Computed values

r²SCAN gives YScRuRh [P4mm] a volume-normalized absorption cross section of a small nanosphere in water (400–700 nm) of 19 μm²/μm³ and a volume-normalized absorption cross section of a small nanosphere in water (700–1350 nm) of 6.9 μm²/μm³. r2SCAN+rVV10 gives TcMo [P-3m1, no. 164] a net spin moment of 0.00 μ_B/atom. r2SCAN+U gives MnB4O7 [Cmcm, no. 63] (calculated at 300 K) a single-grain lattice thermal conductivity κl (a axis, 100 nm grain) of 11 W m-1 K-1, a κL ∥ b (within one 100 nm grain) of 11 W m-1 K-1 and an intragranular κ_lat along the c axis (grain size 100 nm) of 13 W m-1 K-1. r²SCAN predicts that NiMnZr4As2 [Pm, no. 6] has a Drude plasma frequency of 2.26 eV, a root mean square (RMS) electron velocity on the Fermi surface of 2.68 ×10⁵ m/s, a ρλ of 28.4 ×10⁻¹⁶ Ω m², a minimum plasma frequency of 1.20 eV, a largest principal plasma frequency of 2.99 eV and a ρλ product along the best axis of 17.1 ×10⁻¹⁶ Ω m². r2SCAN+rVV10 predicts that AlBeB [F-43m, no. 216] has a rigidity modulus of 142 GPa and a Young modulus of 322 GPa. r²SCAN gives a dilute Mn solute in InNi3 [P63/mmc, no. 194] (remark: it replaces Ni) a dissolution enthalpy under solute-saturated conditions of 0.48 eV, a volume change of 3.7 Å³ per solute atom and a μ_solute of 3.6 μ_B. r²SCAN predicts that In3Zr12Hf [P4/mmm, no. 123] (remark: metallic, and in good metals electrons carry most of the heat) has a B/G of 1.99, a compressional wave velocity of 4.69 km s⁻¹, a transverse acoustic velocity of 2.57 km s⁻¹, an average sound velocity of 2.87 km s⁻¹, a Debye temperature θD of 302 K and a minimum lattice thermal conductivity of 0.68 W m-1 K-1. r2SCAN+rVV10 predicts that a SrSe(100)/ZnAl2S4(100) stack has a shortest interatomic distance across the interface of 2.36 Å and an interface dipole potential of -1.33 eV. r²SCAN gives RhCaF6 [R-3, no. 148] a Curie point temperature of 1.9 K, a TMF of 2.5 K, a Curie-Weiss temperature θCW of 2.5 K, an energy width of the spin-wave spectrum of 2.4 meV, a spin-wave stiffness of 6.0 meV Å² and an exchange stiffness of 0.02 pJ/m. r2SCAN + spin-orbit coupling predicts that In2TeSe2 [C2/m, no. 12] (remark: The undoped crystal's own electrons and holes change the coefficient by 10 μV/K or more up to 10¹⁸ per cm³ at 600 K and up to 10¹⁹ at 900 K, and the second set's often at heavier doping and lower temperature too. Those values, of which some even have their sign reversed, hang on the gap, and on giving electrons and holes the same relaxation time. r2SCAN usually makes a gap too narrow. HSE06 gives these bands a gap of 0.91 eV) has an undoped Seebeck coefficient at 600 K in the density-of-states scattering model of -433 μV K⁻¹ and an undoped Seebeck coefficient at 900 K in the density-of-states scattering model of -228 μV K⁻¹. r2SCAN+rVV10 shifted to the HSE06 gap gives CaAgCs2Br5 [Cmc21, no. 36] a RI (long-wavelength limit) of 1.76, an ion-clamped dielectric constant of 3.09, a n(589 nm) of 1.79, a birefringence Δn at long wavelengths of 0.019, a birefringence at 589 nm of 0.023 and a Vd of 33. r²SCAN gives WNbSr2N5 [Cmc21, no. 36] (calculated at 300 K) a median phonon group velocity (heat-carrying modes, κ_max direction) of 2.1 km s⁻¹ and a median lifetime of heat-carrying phonons along the direction of highest thermal conductivity of 5.8 ps.